With HSE06+D3, we obtain for C6H2Ga2Cl2O4 (P-1, no. 2) (+0.8% uniaxial strain parallel to [100]) a maximum distance from Cl to its first-shell neighbors of 2.123 Å and a strain averaged over the two transverse directions of 0.039 %.